Simulation summary

| formula | symmetry | system | theory | remark | result |
|---|---|---|---|---|---|
| Gd4Hf3O12 | P-1 | - | r2SCAN | - | mean Bader charge (Gd) 2.15 e; mean Bader charge (Hf) 2.70 e; mean Bader charge (O) -1.39 e |
| Sc$_3$PtGe$_3$ | No. 12 | - | r2SCAN | - | electrons per atom (filled shells, Sc 3d) 1.9; band centre from the Fermi level (filled shells, Sc 3d) -1.99 eV; electrons per atom (filled shells, Pt 5d) 9.0; band centre from the Fermi level (filled shells, Pt 5d) -4.17 eV; electrons per atom (filled shells, Ge 4s) 1.4; band centre from the Fermi level (filled shells, Ge 4s) -9.16 eV |
| GaB$_2$As$_3$ | No. 156 | on the lattice of GaB2P3 | r2SCAN | - | density of states within about 0.2 eV of the Fermi level 0.057 states/eV per atom |
| ordered Cd$_{0.5}$Zn$_{0.5}$S | No. 26 | missing S atom, site 2a at 0 0.18 0.39, in the growth that favours it most | r²SCAN with HSE06 band edges | further charges may be stable | formation energy with Fermi level at valence band top (charge +2) -1.00 eV; formation energy with Fermi level at valence band top (charge +1) 0.59 eV; formation energy with Fermi level at valence band top (charge 0) 1.52 eV |
| MnPt6Cu | Fm-3m | - | r2SCAN | - | states at the Fermi level 0.83 per eV per atom |
| Bi$_2$MgF$_{12}$ | No. 2 | - | GW (G₀W₀@r²SCAN) | - | calculated least direct gap 6.29 eV; quasiparticle weight at valence top 0.73; quasiparticle weight at conduction bottom 0.82; calculated band gap with spin-orbit coupling 6.32 eV; calculated least direct gap with spin-orbit coupling 6.32 eV |
| ThMn12-type ZrFe12 | I4/mmm | - | r2SCAN | - | states at the Fermi level per eV per atom of its element (Zr 4d) 0.32; states at the Fermi level per eV per atom of its element (Fe 3d) 0.44 |
| La$_2$HAsO | No. 119 | - | r²SCAN shifted to the HSE06 gap | - | refractive index at 589 nm (across c) 3.39; refractive index at 589 nm (along c) 3.43 |
| Ba$_3$ZnPtO$_6$ | No. 167 | missing Pt atom | r²SCAN with HSE06 band edges | further charges may be stable | unpaired electrons (charge +2) 0.00; unpaired electrons (charge 0) 0.00; unpaired electrons (charge -3) 1; unpaired electrons (charge -4) 0.00 |
| alpha-Al$_2$O$_3$ | - | complex formed by substitutional C on the O site and substitutional Zr on the Al site | HSE06 | C_O–Zr_Al(+4) may not be converged; the host may rearrange around C_O–Zr_Al(+4) | net spin moment (charge +4) 1 μB |
| Zn$_2$LaSi$_2$ | No. 123 | - | LAK | - | volume 19.2 Å³/atom |
| ordered Mg$_{0.75}$Cd$_{0.25}$O | No. 47 | at 600 K | r2SCAN | - | cubic forces at classical thermal displacements percent of harmonic 20; four phonon percent of heat carrying phonons scattering 18; tunnelling percent of conductivity 18 |
| KSnAs | No. 186 | at 300 K | r²SCAN+rVV10 | - | lattice thermal conductivity (a) 4.0 W/(m K); lattice thermal conductivity (b) 4.0 W/(m K); lattice thermal conductivity (c) 2.2 W/(m K) |
| cubic CaTa$_2$O$_6$ | - | p-type carriers | r²SCAN+SOC | - | highest power factor over relaxation time (300 K) 17 ×10¹⁰ W/(m K² s); highest power factor over relaxation time (600 K) 27 ×10¹⁰ W/(m K² s); highest power factor over relaxation time (900 K) 29 ×10¹⁰ W/(m K² s) |
| RuOs$_2$Al$_2$Ge$_3$ | No. 118 | - | r2SCAN | - | energy above competing phases 46 meV/atom |
| clinopyroxene NaScGe2O6 | - | for T = 600 K | r2SCAN | - | lattice thermal conductivity (a) 1.5 W/(m K); lattice thermal conductivity (b) 1.7 W/(m K); lattice thermal conductivity (c) 2.3 W/(m K) |
| ScPdGa$_5$ | No. 123 | - | r2SCAN | - | field gradient Vzz (Sc) -1.06 ×10²¹ V/m²; field gradient's asymmetry (Sc) 0.00; quadrupole coupling size (Sc) 5.64 MHz; highest NQR line (Sc) 1.21 MHz; field gradient Vzz (Pd) -0.29 ×10²¹ V/m²; field gradient's asymmetry (Pd) 0.00 |
| monolayer MoSi2N4 on Ta(111) | - | - | r²SCAN+rVV10 | - | unrelaxed work of separation 0.618 J/m²; spacing 2.531 Å; work function of the contact 3.939 eV; change of vacuum level on adding the sheet -0.530 eV |
| NiSn2 | Fm-3m | - | OFR2 | - | formation energy -0.18 eV/atom |
| ScInSe$_2$ | No. 160 | substitutional N on the Se site, site 3a at 0 0 0.6, in the growth that favours it most | r²SCAN+rVV10 with HSE06 band edges | - | formation energy with Fermi level in mid gap 0.70 eV |
| Sc3HfRh2 | Pmc21 | - | r2SCAN | - | nearest neighbours (Hf–Rh) 2.56 Å; nearest neighbours (Sc–Rh) 2.58 Å |
| Pd3Ge | Cmcm | (010) surface, ending in Pd over 2 Pd | r2SCAN | - | work function 4.79 eV |
| Nb$_2$Ir$_2$InSb | No. 122 | at 300 K | r2SCAN | - | lattice thermal conductivity (a) 16 W/(m K); lattice thermal conductivity (b) 16 W/(m K); lattice thermal conductivity (c) 15 W/(m K) |
| Ti$_3$ZnGa$_2$ | No. 123 | - | r2SCAN | metallic, and in good metals electrons carry most of the heat | bulk over shear modulus 1.66; longitudinal sound speed 5.94 km/s; transverse sound speed 3.43 km/s; mean sound speed 3.81 km/s; Debye temperature 455 K; minimum lattice thermal conductivity 1.1 W/(m K) |
| V$_6$O$_{11}$ | No. 63 | - | r²SCAN+U | - | magnetisation 0.50 T; spin polarisation at Fermi level 100 % |
| C$_{13}$H$_{19}$ClO$_3$ | No. 4 | - | r²SCAN+rVV10 | - | electrons per atom (filled shells, Cl 3p) 5.1; band centre from the valence band top (filled shells, Cl 3p) -2.72 eV |
| P4$_2$/nmc HfO$_2$ (101) covered by Pnma Pt$_2$Ge$_3$ (100) | - | - | r²SCAN+rVV10 | this method failed a lab check: work of separation | work of separation 1.00 J/m² |
| P63/mmc NiSb(0001) on P-62m Pd2Si(0001) | - | - | r²SCAN+rVV10 | - | shortest distance across 2.52 Å |
| LiScO$_2$ | No. 141 | free carriers (electrons) | HSE06+SOC | - | Seebeck coefficient at 900 K (doping 1e+18 per cm³) -642 μV/K; Seebeck coefficient at 900 K (doping 1e+19 per cm³) -445 μV/K; Seebeck coefficient at 900 K (doping 1e+20 per cm³) -259 μV/K; Seebeck coefficient at 900 K (doping 1e+21 per cm³) -138 μV/K |
| AgGaTe$_3$ | No. 15 | - | r²SCAN+rVV10 | - | mean electron effective mass 0.41 m_e |
| Mg$_6$CoMnO$_8$ | No. 123 | - | r²SCAN+U | - | energy above hull 16 meV/atom; density 4.20 g/cm³ |
| In$_3$AlP$_3$Sb | No. 160 | - | GFN1-xTB (tight binding) | without LO-TO splitting | highest zone-center phonon frequency 366 cm-1 |